When Fe2Ni5Al in I4/mmm is calculated with r²SCAN, the unit cell volume (16 atoms) is 177.0 Å³.
We ran r2SCAN+rVV10 on BaRh2Ga in Pmmn and found that its unit cell volume is 187.0 Å³ and its number of formula units Z is 2.
When TaNb3Mo4 in P2/m, monoclinic is calculated with LDA, the unit cell volume is 128.4 Å³ and the number of atoms in the cell is 8.
When AgAuB2O4 in C2, monoclinic is calculated with rev-vdW-DF2, the unit cell volume (16 atoms) is 204.5 Å³ and the volume per atom is 12.78 Å³.
When zinc-blende SiGe in F-43m, cubic is calculated with GGA-PBE, the unit cell volume is 176.8 Å³ and the number of atoms in the cell is 8.
We ran WC on Sr4CaS5 in I4/mmm and found that its unit cell volume (20 atoms) is 519.6 Å³.
We ran SG4 on Mo3In in Pm-3n and found that its unit cell volume (Z = 2) is 129.7 Å³.
We ran r²SCAN on AlTi3N5 in C2/m, monoclinic and found that its unit cell volume (Z = 4) is 373.0 Å³.
When KInS2 in R-3m, rhombohedral is calculated with r²SCAN, the unit cell volume (hexagonal axes, Z = 3) is 287.8 Å³.
When GeSi5 in C2/m, monoclinic is calculated with GGA-PBEsol, the unit cell volume is 490.8 Å³, the number of formula units Z is 4 and the volume per atom is 20.45 Å³.
When Zr3Si in P4_2/n, tetragonal is calculated with r²SCAN, the unit cell volume (Z = 8) is 661.8 Å³ and the volume per atom is 20.68 Å³.
We ran r2SCAN+U on MnTeO4 in I-4, tetragonal and found that its unit cell volume is 276.6 Å³ and its number of atoms in the cell is 12.